{"formula": "10^18.3 cm⁻³ Al-doped 4H-SiC from growth at 2200 °C and anion share 1", "xc": "Our DFT code (r2SCAN)", "log₁₀ of the hole density in cm⁻³": 17.67, "log₁₀(compensating charge density/cm⁻³)": 13.76, "thermodynamic supersaturation [eV]": -1.84}
{"formula": "WS2 doped to 10^20.7 cm⁻³ with tantalum, grown at 600 °C in 10^−4 bar of hydrogen with the anion chemical potential a fraction 1 of the way from the anion-poor to the anion-rich limit, and subsequently annealed at 600 °C", "xc": "VASP (PBEsol with hybrid band edges)", "remark": "hydrogen from H2 or its compound with the anion, whichever gives it the lower chemical potential", "log₁₀ of the hole density in cm⁻³": 20.70, "acceptor binding energy [eV]": 0.203, "thermodynamic supersaturation [eV]": 0.601}
{"formula": "10^19.5 cm⁻³ Be-doped GaAs from growth at 480 °C and anion share 0.5", "xc": "VASP (PBEsol)", "log₁₀ of the hole density in cm⁻³": 19.50, "log₁₀ solid solubility (cm⁻³)": 20.33, "thermodynamic supersaturation [eV]": -0.313}
{"formula": "10^16 cm⁻³ Li-doped ZnTe from growth at 570 °C and anion share 1", "xc": "HSE (33% exact exchange) defect energies in mass action", "log₁₀ of the hole density in cm⁻³": 16.53}
{"formula": "10^17.2 cm⁻³ P-doped CdTe from growth at 1000 °C and anion share 0.5", "xc": "VASP (PBEsol with hybrid band edges)", "log₁₀ of the hole density in cm⁻³": 17.31, "acceptor binding energy [eV]": 0.0498, "log₁₀(compensating charge density/cm⁻³)": 16.16, "thermodynamic supersaturation [eV]": -0.593}
{"formula": "GaAs doped to 10^17.44 cm⁻³ with zinc, grown at 600 °C in 10^−4 bar of hydrogen with the anion chemical potential a fraction 0.4 of the way from the anion-poor to the anion-rich limit, and subsequently annealed at 600 °C", "xc": "HSE (33% exact exchange) defect energies in mass action", "log₁₀ of the hole density in cm⁻³": 17.39, "thermodynamic supersaturation [eV]": -0.687}
{"formula": "4H-SiC, doped with 10^18.5 cm⁻³ Al, grown at 1800 °C with anion share 1", "xc": "HSE06 defect energies in mass action", "log₁₀ of the hole density in cm⁻³": 17.41, "log₁₀(compensating charge density/cm⁻³)": 13.12, "log₁₀ solid solubility (cm⁻³)": 19.80, "thermodynamic supersaturation [eV]": -1.00}
{"formula": "annealed B-doped Si (B content 10^19.5 cm⁻³, growth temperature 1200 °C, hydrogen pressure during growth 10^−2 bar, annealing temperature 475 °C)", "xc": "VASP (PBEsol with hybrid band edges)", "log₁₀ of the hole density in cm⁻³": 19.50, "log₁₀ solid solubility (cm⁻³)": 19.95, "thermodynamic supersaturation [eV]": -0.233}
{"formula": "Si, doped with 10^20.47 cm⁻³ B, grown at 1200 °C", "xc": "VASP (PBEsol)", "log₁₀ of the hole density in cm⁻³": 20.47, "log₁₀(compensating charge density/cm⁻³)": 13.78, "log₁₀ solid solubility (cm⁻³)": 20.22, "thermodynamic supersaturation [eV]": 0.109}
{"formula": "10^17.2 cm⁻³ Be-doped GaP from growth at 800 °C and anion share 0.35", "xc": "VASP (PBEsol with hybrid band edges)", "log₁₀ of the hole density in cm⁻³": 17.17, "acceptor binding energy [eV]": 0.0392, "log₁₀(compensating charge density/cm⁻³)": 12.51, "thermodynamic supersaturation [eV]": -0.831}
{"formula": "10^16 cm⁻³ Na-doped SnS from growth at 320 °C and anion share 1", "xc": "Our DFT code (r2SCAN)", "log₁₀ of the hole density in cm⁻³": 19.52, "log₁₀ solid solubility (cm⁻³)": 20.14, "thermodynamic supersaturation [eV]": -0.603}
{"formula": "10^20.35 cm⁻³ Be-doped BP from growth at 1100 °C and anion share 0.8", "xc": "VASP (PBEsol with hybrid band edges)", "log₁₀ of the hole density in cm⁻³": 20.13, "acceptor binding energy [eV]": 0.0792, "log₁₀ solid solubility (cm⁻³)": 18.54, "thermodynamic supersaturation [eV]": 0.915}